Simulation summary

compound, space group, theory, ΔEf [eV/atom]
barium calcium magnesium fluoride (BaCaMgF6), P-31c, r2SCAN, -4.02